Simulation summary

Task: estimate the a learned potential, harmonic, on a structure that the potential relaxed and DFT didn't result for Li2CaSn2Te4 (R-3m) (element: Sn).
Answer: first phononic band gap edge ratio from a machine-learned interatomic potential (upper/lower, 1 when there is no gap) 1.09, zero-point energy from a machine-learned potential 25.1 meV atom⁻¹, vibrational entropy at 298 K from a machine-learning potential 375.3 J/(mol K), centroid of the Sn partial VDOS from a machine-learned force field (MLFF) 72 cm^-1 and rms displacement of Sn along one axis at 298 K from a machine-learned potential 0.134 Å

Task: estimate the r2SCAN meta-GGA result for the sodium strontium bismuth oxide NaSr3BiO6 (R-3c).
Answer: vibrational entropy at 50 K 21 J/(mol K), vibrational entropy at 100 K 78 J/(mol K), vibrational entropy at 200 K 191 J/(mol K), vibrational entropy at 298 K 278 J/(mol K), vibrational entropy at 600 K 454 J/(mol K) and vibrational entropy at 1000 K 591 J/(mol K)